Computed values

formula; symmetry; case; method; remark; result; experimental value
TlBS2; R-3m; -; DFT (r2SCAN); -; "ε_inf 6.66; ionic dielectric constant 11.8; n 2.58; birefringence δ 0.141; sub-gap reflectivity R 0.195; electronic polarizability αe 13.4 Å³ per formula unit"; -
C8H8N6NiS2; P21/c; -; r2SCAN+rVV10; -; "valence-band effective DOS at 300 K 2.8e+20 per cm³; E(VB) − E(VB−1) in the spin channel of the valence-band maximum 0.00 eV; ΔE to VB top of opposite spin 0.33 eV"; -
ScMgPd; No. 63; -; DFT (r2SCAN); -; "Sc 3d PDOS per atom integrated over occupied states 1.8; scandium 3d band centre (filled states only, Fermi level at zero) -1.78 eV; Pd 4d PDOS per atom integrated over occupied states 9.4; palladium 4d band centre (filled states only, Fermi level at zero) -3.51 eV"; -
TaMo5; No. 65; pressurized to 15 GPa; hybrid DFT (HSE06); -; calculated Eg 0.00 eV; -
Ti2MnIn; Cmmm; -; WC; -; N(E) within ~0.4 eV of EF 0.609 states/eV per atom; -
YAsTe; Pnma; electrons; r2SCAN + SOC; The undoped crystal's own electrons and holes change the coefficient by 10 μV/K or more up to 10²⁰ per cm³ at 300 K, up to 10²⁰ at 600 K and up to 10²⁰ at 900 K, and the second set's often at heavier doping and lower temperature too. Those values hang on the overlap, and on giving electrons and holes the same relaxation time. r2SCAN can close a real gap. HSE06 gives these bands no gap; "S at carrier concentration 1e+18 cm⁻³ and T = 900 K -39 μV/K; S at carrier concentration 1e+19 cm⁻³ and T = 900 K -39 μV/K; S at carrier concentration 1e+20 cm⁻³ and T = 900 K -42 μV/K; S at carrier concentration 1e+21 cm⁻³ and T = 900 K -57 μV/K"; -
Sc3Zn7Al2; No. 166; -; DFT (r2SCAN); -; "fractional change in magnetic moment per fractional change in volume 0.19; K 92.1 GPa"; -
Cu2AgAu6; No. 12; -; DFT (r2SCAN); -; "ε2 at 0.5 eV excluding the intraband (Drude) term 53; ε2 at 0.75 eV excluding the intraband (Drude) term 19; ε2 at 1 eV excluding the intraband (Drude) term 7.2; ε2 at 1.25 eV excluding the intraband (Drude) term 3.6; ε2 at 1.5 eV excluding the intraband (Drude) term 2.2; ε2 at 2 eV excluding the intraband (Drude) term 5.1"; -
zircon-type hafnium(IV) silicate; -; complex of F at the O position and a Si-site vacancy (FO–VSi); hybrid DFT (HSE06); "the host may rearrange around F_O–v_Si(+2); a lower state of F_O–v_Si(+2) may be missing; F_O–v_Si can rearrange into a lower defect; shallow levels aren't counted"; maximum stable charge 2 e; -
barium hexafluorostannate; No. 67; -; SevenNet-l3i5+D3(BJ) (machine-learned potential); -; softest optical mode frequency at q = 0 (negative if unstable) -50.84 cm^-1; -
Ni5PdSe8; No. 216; -; hybrid DFT (HSE06); -; calculated Eg 0.00 eV; -
Ag3Zn3Ga2; No. 12; -; DFT (r2SCAN); -; "elastic constant C11 156 GPa; elastic constant C12 69.7 GPa; elastic constant C13 55.2 GPa; elastic constant C22 78.9 GPa; elastic constant C23 88.8 GPa; elastic constant C33 138 GPa"; -
trititanium aluminide; No. 223; -; DFT (r2SCAN); -; "absorption cross section per particle volume (C_abs/V) for a small sphere immersed in water, 400 to 700 nm 17 μm²/μm³; absorption cross section per particle volume (C_abs/V) for a small sphere immersed in water, 700 to 1350 nm 4.1 μm²/μm³"; -
NbMn4In; F-43m; -; DFT (r2SCAN); -; calculated Eg 0.00 eV; -
potassium chloropalladite; No. 123; -; r2SCAN+rVV10; -; "shear modulus of elasticity 10.3 GPa; elastic modulus 25.7 GPa; Poisson's ratio (μ) 0.25; crystal density 2.76 g/cc; K 17.1 GPa; universal anisotropy index A^U 0.23"; density = 2.7 g/cm³
AgAlSiSe4; No. 82; holes in the valence band; HSE06 + SOC; -; "S at carrier concentration 1e+18 cm⁻³ and T = 900 K 768 μV/K; S at carrier concentration 1e+19 cm⁻³ and T = 900 K 569 μV/K; S at carrier concentration 1e+20 cm⁻³ and T = 900 K 372 μV/K; S at carrier concentration 1e+21 cm⁻³ and T = 900 K 179 μV/K"; -
Ni2P5O15; No. 13; evaluated at temperature T = 600 K; r2SCAN+U; -; "third-order force as a percentage of the second-order force for classical thermal displacements 21; percentage contribution of four-phonon processes to the scattering of heat-carrying phonons 30; tunnelling contribution as a percentage of thermal conductivity 57"; -
VSi2O6; No. 61; -; r2SCAN+U; -; "average QTAIM atomic volume of V 6.9 Å^3; average QTAIM atomic volume of Si 2.7 Å^3; average QTAIM atomic volume of O 14.8 Å^3"; -
Ba2CuAlF9; P21; -; r2SCAN+U; -; "E_above_hull 16 meV/atom; crystal density 4.90 g/cc"; -
MgGa2Al2; No. 15; -; DFT (r2SCAN); -; "Drude plasma energy ħΩ_p 7.86 eV; root mean square (RMS) electron velocity on the Fermi surface 11.2 ×10⁵ m/s; ρ0λ product 9.32 ×10⁻¹⁶ Ω m²; lowest plasma frequency ωp 7.21 eV; plasma frequency along the direction where it is highest 8.41 eV; ρλ product along the best axis 8.25 ×10⁻¹⁶ Ω m²"; -
SrCaSi; Pnma; Sr vacancy; r2SCAN with HSE06 band edges; further charges may be stable; "(2+/2−) defect level above the top of the valence band 0.07 eV; (2+/2−) defect level below the bottom of the conduction band 0.78 eV"; -
Na2InAsTe4; No. 10; -; r2SCAN+rVV10 shifted to the HSE06 gap; -; "calculated blueshift of the absorption onset from the bandgap 0.97 eV; direct absorption onset at α = 10 μm⁻¹ 1.80 eV; direct optical absorption coefficient α at λ = 589 nm 37 per μm; maximum theoretical PV efficiency for a 0.5-micrometer-thick absorber (direct absorption only) 7.4 %"; -
Hf2TiSb; No. 123; -; hybrid DFT (HSE06); -; "N(E) within ~0.2 eV of EF 0.561 states/eV per atom; spin polarisation in the vicinity of the Fermi level 26.93 %; largest atomic spin magnetic moment 1.391 μB"; -
VIrGa; P-62m; (10-10) surface, 6.2 Å film; DFT (r2SCAN); doubtful: the cells may be in different spin or electronic states, so their differences needn't come from the stated change; E_surf 2.27 J m⁻²; -
Sr2FeAs2O6; C2/m; -; DFT-PBEsol; -; "lattice parameter a 8.408 Å; lattice parameter b 5.838 Å; lattice constant c 6.659 Å"; -
orthorhombic strontium hafnium oxide; No. 62; -; DFT (r2SCAN); -; formation energy per atom -3.69 eV atom⁻¹; formation enthalpy = -426.26 kcal/mol (298 K)
Sr2SnS3; No. 71; -; r2SCAN+rVV10 shifted to the HSE06 gap; -; "calculated blueshift of the absorption onset from the bandgap 0.13 eV; direct absorption onset at α = 10 μm⁻¹ 2.21 eV; direct optical absorption coefficient α at λ = 589 nm 0.00 per μm; maximum theoretical PV efficiency for a 0.5-micrometer-thick absorber (direct absorption only) 17.5 %"; -
AgAlSi2O6; No. 15; Ag 3d5/2 core level; hybrid DFT (HSE06); -; EB measured from E_VBM 364.57 eV; -
Ba5P8; C2/m; -; r2SCAN+rVV10; -; bulk elastic modulus 43 GPa; -
calcium tetraborate; No. 31; N at the O position (NO), Wyckoff site 4b, x = 0.23, y = 0.86, z = 0.66, growth conditions minimizing the defect formation energy; r2SCAN with HSE06 band edges; further charges may be stable; formation energy with the Fermi level at midgap 0.44 eV; -
dilithium tungstate; No. 148; -; r2SCAN shifted to the HSE06 gap; -; "direct absorption onset at α = 1 μm⁻¹ 6.83 eV; calculated blueshift of the absorption onset from the bandgap 0.05 eV; direct absorption onset at α = 10 μm⁻¹ 6.91 eV; direct optical absorption coefficient α at λ = 589 nm 0.00 per μm; maximum theoretical PV efficiency for a 0.5-micrometer-thick absorber (direct absorption only) 0.0 %"; -
CsNaH2I4; No. 97; -; TPSSh; -; V/N 39.1 Å3/atom; -